{"compound": "Na3VO4", "space_group": "I-42m, #121", "method": "DFT-r2SCAN", "electronic dielectric permittivity εel (r2SCAN meta-GGA)": 2.57}
{"compound": "Be2TeSe", "space_group": "I-42d", "method": "DFT-r2SCAN", "electronic dielectric permittivity εel (r2SCAN meta-GGA)": 6.32}
{"compound": "Mg4Se3S", "space_group": "R3m", "method": "DFT-r2SCAN", "electronic dielectric permittivity εel (r2SCAN meta-GGA)": 4.14}
{"compound": "In2SeS2", "space_group": "I41md, #109", "method": "DFT-r2SCAN", "electronic dielectric permittivity εel (r2SCAN meta-GGA)": 4.66}
{"compound": "Na2SO4-II", "method": "DFT-r2SCAN", "electronic dielectric permittivity εel (r2SCAN meta-GGA)": 2.24}
{"compound": "PbZnF6", "space_group": "R-3, #148", "method": "DFT-r2SCAN", "electronic dielectric permittivity εel (r2SCAN meta-GGA)": 2.69}